First-principles data

Calculations on triclinic C18H16Cl4N2O2 [P-1] with r²SCAN+rVV10 yield a number of electrons in occupied 2p states per C atom of 2.7, an occupied C 2p band centre relative to the VBM of -5.35 eV, a number of electrons in occupied 1s states per H atom of 0.7, an occupied H 1s band centre relative to the VBM of -5.82 eV, a number of electrons in occupied 2p states per O atom of 4.6 and an occupied O 2p band centre relative to the VBM of -5.04 eV.
With r2SCAN meta-GGA, we obtain for Nb2Pt2InAl [Pm] a number of electrons in occupied 4d states per Nb atom of 4.1, an occupied Nb 4d band centre relative to the VBM of -2.31 eV, a number of electrons in occupied 5d states per Pt atom of 8.7, an occupied Pt 5d band centre relative to the VBM of -4.33 eV, a number of electrons in occupied 5s states per In atom of 1.1 and an occupied In 5s band centre relative to the VBM of -6.05 eV.